With AM05, we obtain for YInCu2Te4 (P2/m, monoclinic) a cell volume (Z = 1) of 216.9 Å³.
With PET-MAD-S 1.6 (machine-learned potential), we obtain for cotunnite HfO2 a unit cell volume of 119.0 Å³, a number of atoms in the cell of 12 and a volume per atom of 9.916 Å³.
With vdW-DF3-opt2, we obtain for Ta2NbMoTe8 (Pm, monoclinic) a volume of the conventional unit cell of 311.9 Å³ and a number of atoms in the cell of 12.
With DFT-r2SCAN, we obtain for RbRh5S8 (C2/m, monoclinic) a unit cell volume of 528.4 Å³, a number of atoms in the cell of 28 and a volume per atom of 18.87 Å³.
With PET-MAD-S 1.6 (machine-learned potential), we obtain for BaRaSr4S6 (C2/m, monoclinic) a volume of the unit cell (24 atoms) of 715.4 Å³ and a volume per atom of 29.81 Å³.
Calculations on LiZrCoPb (P4/nmm, tetragonal) with PET-OMat-S (machine-learned potential) yield a volume of the conventional unit cell (Z = 2) of 139.0 Å³.
Calculations on C2Cl4N3Bi (Cmcm, orthorhombic) with r²SCAN+D3(BJ) yield a conventional cell volume (Z = 4) of 813.6 Å³.
Calculations on diamond cubic Si (Fd-3m, cubic) with DFT-PBEsol yield a volume of the unit cell (8 atoms) of 160.3 Å³ and a volume per atom of 20.04 Å³.